{"formula": "cubic BaSnO3", "sg": "Pm-3m", "xc": "r2SCAN", "Fröhlich coupling constant for electrons": 1.21, "electron Fröhlich polaron binding energy E_pol [meV]": 71.7, "Fröhlich polaron mass for electrons [m_e]": 0.243, "dimensionless Fröhlich parameter α (holes)": 3.55, "large-polaron binding energy Ep (holes) [meV]": 217.4, "m_pol* (large hole polaron) [m_e]": 4.229}
{"formula": "LiCuO", "sg": "I4₁/acd", "xc": "r2SCAN", "Fröhlich coupling constant for electrons": 0.76, "electron Fröhlich polaron binding energy E_pol [meV]": 50.3, "Fröhlich polaron mass for electrons [m_e]": 0.756, "dimensionless Fröhlich parameter α (holes)": 1.99, "large-polaron binding energy Ep (holes) [meV]": 134.3}